Pd5Au6Zn (Immm) | DFT (r2SCAN) | lightness (L*) 80 | a* coordinate in CIELAB color space 1 | yellowness (b*) 5 | C* value in CIELAB color space 5
Sc4Pt5In (P4/mmm) | DFT (r2SCAN) | lightness (L*) 77 | a* coordinate in CIELAB color space 0.00 | yellowness (b*) 28 | C* value in CIELAB color space 28
La2MgRh3Ga4 (P-4m2) | DFT (r2SCAN) | lightness (L*) 80 | a* coordinate in CIELAB color space -2 | yellowness (b*) 1 | C* value in CIELAB color space 2
Sc4As3Te (Cmmm) | DFT (r2SCAN) | lightness (L*) 67 | a* coordinate in CIELAB color space 0.00 | yellowness (b*) -2 | C* value in CIELAB color space 2
YPd (Pm-3m) | DFT (r2SCAN) | lightness (L*) 76 | a* coordinate in CIELAB color space 5 | yellowness (b*) 17 | C* value in CIELAB color space 18
YAg2Ga2 (I4/mmm) | DFT (r2SCAN) | lightness (L*) 76 | a* coordinate in CIELAB color space 9 | yellowness (b*) 8 | C* value in CIELAB color space 12
Ca2RhPdZn (Imm2) | DFT (r2SCAN) | lightness (L*) 75 | a* coordinate in CIELAB color space 2 | yellowness (b*) 3 | C* value in CIELAB color space 3
LaAgAl (Imm2) | DFT (r2SCAN) | lightness (L*) 80 | a* coordinate in CIELAB color space 0.00 | yellowness (b*) 1 | C* value in CIELAB color space 1
CaRh2Ga5 (Immm) | DFT (r2SCAN) | lightness (L*) 82 | a* coordinate in CIELAB color space -2 | yellowness (b*) 3 | C* value in CIELAB color space 4
Sc6Ru5In (Immm) | DFT (r2SCAN) | lightness (L*) 73 | a* coordinate in CIELAB color space 3 | yellowness (b*) 5 | C* value in CIELAB color space 6
La6Mg23Ge (Fm-3m) | DFT (r2SCAN) | lightness (L*) 86 | a* coordinate in CIELAB color space 0.00 | yellowness (b*) 4 | C* value in CIELAB color space 4
AgHf4S8 (F-43m) | DFT (r2SCAN) | lightness (L*) 59 | a* coordinate in CIELAB color space 2 | yellowness (b*) -14 | C* value in CIELAB color space 14